DFT results

CoNi₃O₈Sr (space group R3̄m, rhombohedral)
functional: CHGNet 0.3.0 (machine-learned potential)
C11: 135.2 GPa
C12: 76.69 GPa
C13: 27.66 GPa
C33: 60.40 GPa
C44: -2.52 GPa

BHf₂Ni₆ (space group Fm3̄m, cubic)
functional: PET-OMat-S (machine-learned potential)
C11: 225.5 GPa
C12: 155.7 GPa
C44: -83.39 GPa

KBa2O6I (space group R-3)
functional: SevenNet-l3i5 (machine-learned potential)
C11: 82.82 GPa
C12: 45.88 GPa
C13: 39.30 GPa
C33: 106.5 GPa
C44: 9.30 GPa

CuNa₂RbS₂ (space group I4/mmm, tetragonal)
functional: DFT-PBEsol
remark: doubtful: the cell is unstable against strain in DFT
C11: 39.98 GPa
C12: 9.93 GPa
C13: 22.29 GPa
C33: 50.53 GPa
C44: -8.54 GPa

LaIrZn (space group P-6m2)
functional: PET-OMAD-S (machine-learned potential)
C11: 126.1 GPa
C12: 147.8 GPa
C13: 68.47 GPa
C33: 91.09 GPa
C44: 15.30 GPa

Al₄W (space group I4/m, tetragonal)
functional: DFT-HSE06
remark: doubtful: the cell is unstable against strain in DFT
C11: 123.3 GPa
C12: 196.7 GPa
C13: 93.30 GPa
C33: 229.6 GPa
C44: 44.40 GPa